DFT results

Cs2NaLi2Br5 (P-1) | DFT (LDA) | CBM effective mass: 0.35 m_e
CaMg5N2Bi2 (I4/mmm) | DFT (LDA) | CBM effective mass: 0.08 m_e
C14H17NO3S (P2_1) | r²SCAN+rVV10 | CBM effective mass: 5.30 m_e
Zn2KRb2F7 (I4/mmm) | DFT-r2SCAN | CBM effective mass: 0.49 m_e
Ga3AlHg2Se4 (Cm) | DFT-r2SCAN (remark: doubtful) | CBM effective mass: 0.19 m_e
PuTaO4 (P2/c) | DFT-r2SCAN | CBM effective mass: 11.00 m_e
Ni3Mn2Ti(PO4)6 (P1) | r²SCAN+U | CBM effective mass: 44.00 m_e
MgCrVP2O8F2 (P1) | r²SCAN+U | CBM effective mass: 4.90 m_e